Calculated properties

We ran DFT (r2SCAN) on Sr3Al2Si2 (Immm) and found that its reflectance at a wavelength of 450 nm is 42 %, its reflectance at a wavelength of 550 nm is 43 %, its reflectance at a wavelength of 633 nm is 40 % and its reflectance at a wavelength of 650 nm is 40 %.

We ran r2SCAN+U+rVV10 on Cs4KMn3Br12 (Im-3m, #229) and found that its E_f is -1.61 eV/atom.

When Cs2Pt3US6 (Fmmm) is calculated with r2SCAN+rVV10, the C11 is 77.0 GPa, the C12 is 17.1 GPa, the C13 is 39.2 GPa, the C22 is 37.2 GPa, the C23 is 19.0 GPa and the C33 is 78.6 GPa.

When Fe2NiZnN (P4/mmm, #123) is calculated with DFT (r2SCAN), the density of states within about 0.4 eV of the Fermi energy is 0.517 states/eV per atom, the electron spin polarization in an energy window around EF is -57.44 % and the highest spin magnetic moment among all atomic sites is 2.466 μ_B.

When ordered Zr0.8Ti0.2Rh (P4/mmm, #123) is calculated with DFT (r2SCAN), the average volume per atom is 17.0 Å³/atom.

We ran HSE06+D3(BJ) on Pt3ZrS5Te3 (P3m1, #156) and found that its theoretical band-gap energy is 0.00 eV.

When Zr4Pt4SnGeSi2 (Pm, #6) (uniaxial strain ∥ [001]: +1.2%) is calculated with PET-OMAD-S (machine-learned potential), the ΔE vs. the undeformed cell is 1.437 meV atom⁻¹ and the uniaxial normal stress (compression negative) is 1.955 GPa.

When calcium gadolinium oxoborate (Ca4GdO(BO3)3) (Cm, #8) is calculated with DFT (r2SCAN), the electron effective mass for density of states calculations is 27 m0, the effective conduction band density of states (300 K) is 3.6e+21 per cm³, the CB1–CB2 separation within the CBM spin channel is 0.00 eV, the effective mass of holes is 3.6 m0, the mdh* is 3.9 m0 and the effective DOS Nv (T = 300 K) is 1.9e+20 per cm³.